DFT results

Task: estimate the DFT-r2SCAN result for CeNF (P4/nmm) (at 300 K).
Answer: lattice thermal conductivity (a) 9.9 W/(m K), lattice thermal conductivity (b) 9.9 W/(m K) and lattice thermal conductivity (c) 5.0 W/(m K)

Q: What does DFT-r2SCAN give for Cd2GeP4 (Pnma) (for T = 300 K)?
A: The lattice thermal conductivity (a) is 3.2 W/(m K), the lattice thermal conductivity (b) is 6.7 W/(m K) and the lattice thermal conductivity (c) is 4.2 W/(m K).

Task: estimate the DFT-r2SCAN result for Hg2GeSiP4 (I-4) (for T = 600 K).
Answer: lattice thermal conductivity 1.1 W/(m K), isotopically pure lattice thermal conductivity 1.1 W/(m K), lattice thermal conductivity in 100 nm grains 0.78 W/(m K), lattice thermal diffusivity 0.62 mm²/s, isochoric heat capacity 1.84 MJ/(m³ K) and heat capacity weighted anharmonic linewidth percent of frequency 3.0

Task: estimate the r²SCAN+U result for MnSbO4 (Cmmm) (for T = 600 K).
Answer: lattice thermal conductivity 16 W/(m K), isotopically pure lattice thermal conductivity 17 W/(m K), lattice thermal conductivity in 100 nm grains 12 W/(m K), lattice thermal diffusivity 5.0 mm²/s, isochoric heat capacity 3.32 MJ/(m³ K) and heat capacity weighted anharmonic linewidth percent of frequency 1.9

Q: What does DFT-r2SCAN give for CaAl2Ge2O8 (P-3) (for T = 300 K)?
A: The lattice thermal conductivity (a) is 7.1 W/(m K), the lattice thermal conductivity (b) is 7.1 W/(m K) and the lattice thermal conductivity (c) is 4.9 W/(m K).

Q: What does DFT-r2SCAN give for LuCuO3 (Pnma) (for T = 600 K)?
A: The lattice thermal conductivity is 3.7 W/(m K), the isotopically pure lattice thermal conductivity is 3.7 W/(m K), the lattice thermal conductivity in 100 nm grains is 3.0 W/(m K), the lattice thermal diffusivity is 1.0 mm²/s, the isochoric heat capacity is 3.57 MJ/(m³ K) and the heat capacity weighted anharmonic linewidth percent of frequency is 3.4.

Q: What does DFT-r2SCAN give for CaNbSbO6 (P-31c) (for T = 600 K)?
A: The lattice thermal conductivity (a) is 3.8 W/(m K), the lattice thermal conductivity (b) is 3.8 W/(m K) and the lattice thermal conductivity (c) is 1.9 W/(m K).

Task: estimate the r²SCAN+U result for Zn2Mn2Nb2O9 (P-3c1) (for T = 300 K).
Answer: lattice thermal conductivity (a) 2.0 W/(m K), lattice thermal conductivity (b) 2.0 W/(m K) and lattice thermal conductivity (c) 2.2 W/(m K)

Task: estimate the r²SCAN+rVV10 result for Cs2Ag2ThSe4 (C2/m) (for T = 300 K).
Answer: lattice thermal conductivity (a) 1.1 W/(m K), lattice thermal conductivity (b) 1.4 W/(m K) and lattice thermal conductivity (c) 0.72 W/(m K)

Q: What does DFT-r2SCAN give for TlRaIO6 (P312) (at 600 K)?
A: The lattice thermal conductivity (a) is 1.1 W/(m K), the lattice thermal conductivity (b) is 1.1 W/(m K) and the lattice thermal conductivity (c) is 0.89 W/(m K).

Task: estimate the r²SCAN+U+rVV10 result for Fr2VCl6 (I4/mmm) (for T = 300 K).
Answer: lattice thermal conductivity 0.96 W/(m K), isotopically pure lattice thermal conductivity 0.97 W/(m K), lattice thermal conductivity in 100 nm grains 0.75 W/(m K), lattice thermal diffusivity 0.74 mm²/s, isochoric heat capacity 1.30 MJ/(m³ K) and heat capacity weighted anharmonic linewidth percent of frequency 6.5

Task: estimate the r²SCAN+U result for Co3(C2O4)(SeO3)2 (C2/m) (for T = 600 K).
Answer: lattice thermal conductivity 2.1 W/(m K), isotopically pure lattice thermal conductivity 2.1 W/(m K), lattice thermal conductivity in 100 nm grains 1.8 W/(m K), lattice thermal diffusivity 0.70 mm²/s, isochoric heat capacity 2.95 MJ/(m³ K) and heat capacity weighted anharmonic linewidth percent of frequency 7.7

Task: estimate the DFT-r2SCAN result for RhNbO4 (P2/c) (for T = 300 K).
Answer: lattice thermal conductivity (a) 12 W/(m K), lattice thermal conductivity (b) 11 W/(m K) and lattice thermal conductivity (c) 20 W/(m K)

Task: estimate the DFT-r2SCAN result for Be2Si2AsP3 (C2) (at 600 K).
Answer: lattice thermal conductivity (a) 34 W/(m K), lattice thermal conductivity (b) 33 W/(m K) and lattice thermal conductivity (c) 34 W/(m K)

Task: estimate the r²SCAN+rVV10 result for Ba2LaAlS5 (Cmc21) (for T = 300 K).
Answer: lattice thermal conductivity (a) 3.9 W/(m K), lattice thermal conductivity (b) 1.2 W/(m K) and lattice thermal conductivity (c) 1.6 W/(m K)

Q: What does DFT-r2SCAN give for SrIr2P2 (P3221) (for T = 300 K)?
A: The lattice thermal conductivity is 6.7 W/(m K), the isotopically pure lattice thermal conductivity is 6.8 W/(m K), the lattice thermal conductivity in 100 nm grains is 3.9 W/(m K), the lattice thermal diffusivity is 3.4 mm²/s, the isochoric heat capacity is 1.98 MJ/(m³ K) and the heat capacity weighted anharmonic linewidth percent of frequency is 0.76.

Q: What does r²SCAN+rVV10 give for Ca5Al2Sb6 (Pbam) (for T = 600 K)?
A: The lattice thermal conductivity (a) is 0.83 W/(m K), the lattice thermal conductivity (b) is 0.82 W/(m K) and the lattice thermal conductivity (c) is 1.4 W/(m K).

Task: estimate the r²SCAN+rVV10 result for Zn2P2Se6 (R-3) (at 300 K).
Answer: lattice thermal conductivity (a) 1.2 W/(m K), lattice thermal conductivity (b) 1.2 W/(m K) and lattice thermal conductivity (c) 0.66 W/(m K)

Q: What does r²SCAN+rVV10 give for CdGaSbSe (R3m) (for T = 300 K)?
A: The lattice thermal conductivity is 8.7 W/(m K), the isotopically pure lattice thermal conductivity is 8.9 W/(m K), the lattice thermal conductivity in 100 nm grains is 4.3 W/(m K), the lattice thermal diffusivity is 6.2 mm²/s, the isochoric heat capacity is 1.40 MJ/(m³ K) and the heat capacity weighted anharmonic linewidth percent of frequency is 1.4.

Q: What does r²SCAN+U give for PrMnGeO5 (P-1) (for T = 600 K)?
A: The lattice thermal conductivity (a) is 2.5 W/(m K), the lattice thermal conductivity (b) is 2.8 W/(m K) and the lattice thermal conductivity (c) is 3.0 W/(m K).

Q: What does r²SCAN+rVV10 give for Ag2Ga2Te3S (C2) (for T = 300 K)?
A: The lattice thermal conductivity is 0.74 W/(m K), the isotopically pure lattice thermal conductivity is 0.74 W/(m K), the lattice thermal conductivity in 100 nm grains is 0.58 W/(m K), the lattice thermal diffusivity is 0.52 mm²/s, the isochoric heat capacity is 1.43 MJ/(m³ K) and the heat capacity weighted anharmonic linewidth percent of frequency is 4.2.

Q: What does r²SCAN+rVV10 give for MnIn2SeS3 (P1) (at 300 K)?
A: The lattice thermal conductivity (a) is 4.4 W/(m K), the lattice thermal conductivity (b) is 4.7 W/(m K) and the lattice thermal conductivity (c) is 6.2 W/(m K).

Q: What does r²SCAN+U give for MnFe3O5 (Cmcm) (at 600 K)?
A: The lattice thermal conductivity is 2.8 W/(m K), the isotopically pure lattice thermal conductivity is 2.8 W/(m K), the lattice thermal conductivity in 100 nm grains is 2.6 W/(m K), the lattice thermal diffusivity is 0.73 mm²/s, the isochoric heat capacity is 3.82 MJ/(m³ K) and the heat capacity weighted anharmonic linewidth percent of frequency is 7.5.

Q: What does DFT-r2SCAN give for Zr2RuPtBi2 (I-42d) (for T = 300 K)?
A: The lattice thermal conductivity is 8.3 W/(m K), the isotopically pure lattice thermal conductivity is 8.4 W/(m K), the lattice thermal conductivity in 100 nm grains is 4.4 W/(m K), the lattice thermal diffusivity is 4.7 mm²/s, the isochoric heat capacity is 1.77 MJ/(m³ K) and the heat capacity weighted anharmonic linewidth percent of frequency is 0.54.